compound  symmetry  case  method  result
C3H2AgN3O2  P21/c  -  r²SCAN+rVV10  distance to the convex hull 408 meV/atom; cohesive energy per atom 4.76 eV per atom; density ρ 3.02 g/cm^3
ordered MgIn0.25Ga3.75  P4/mmm  -  r²SCAN  calculated bandgap 0.00 eV
Ta3Te2  I4/mmm  -  the Boltzmann equation for a metal (r²SCAN, scaled by Ziman's formula, with PBEsol's spin-orbit correction)  r2SCAN Ziman electron-phonon resistivity at 77 K, SOC-corrected where applicable 8.47 μΩ cm
CsNaIn2F6  Pc  -  r²SCAN  magnetization M 0.00 Bohr magnetons per atom
IrZnBa3O6  C2/c  -  r²SCAN  G 24.5 GPa; Young modulus 67.8 GPa; ν 0.38; density ρ 7.44 g/cm^3; modulus of hydrostatic compression 96.1 GPa; universal elastic anisotropy (AU) 13
C22H14N2  P-1  -  r²SCAN+rVV10  electric field gradient Vzz at N -9.54 ×10²¹ V/m²; electric field gradient asymmetry η at the nitrogen nucleus 0.32; magnitude of CQ(N) 4.71 MHz; highest N NQR frequency 3.91 MHz
orthorhombic GeS(100) deposited on cubic Tl2PtCl6(100)  -  -  r²SCAN+rVV10 with HSE06 band edges  valence band offset Ev(GeS) − Ev(Tl2PtCl6) 1.57 eV; conduction band offset Ec(GeS) − Ec(Tl2PtCl6) 0.696 eV
CuPdRb2F6  Fm-3m  at the lattice parameters of Rb2PdAgF6  PBEsol+SOC  density of states within about 0.2 eV of the Fermi energy 0.408 states/eV per atom; maximum site-projected spin moment 0.001 Bohr magnetons
Ca4Bi2O  I4/mmm  -  r²SCAN+rVV10 with the gap of HSE06, with independent particles  imaginary refractive index k of the film at 365 nm 1.73; film n at 365 nm 3.53
NbIn2Cl6  P21/c  -  r²SCAN+rVV10  electric field gradient Vzz at In 2.33 ×10²¹ V/m²; electric field gradient asymmetry η at the indium nucleus 0.49; magnitude of CQ(In) 43.5 MHz; highest In NQR frequency 7.11 MHz; electric field gradient Vzz at Nb 9.89 ×10²¹ V/m²; electric field gradient asymmetry η at the niobium nucleus 0.12
Pd6Au3In  P21/m  -  r²SCAN  PDOS(EF) of palladium 4d orbitals per eV per atom of Pd 0.55; PDOS(EF) of gold 5d orbitals per eV per atom of Au 0.18; PDOS(EF) of indium 5s orbitals per eV per atom of In 0.12; PDOS(EF) of indium 5p orbitals per eV per atom of In 0.23
Ca3Ag2  P4/mbm  -  r²SCAN  average partial charge on calcium by Bader partitioning 1.17 e; average partial charge on silver by Bader partitioning -1.75 e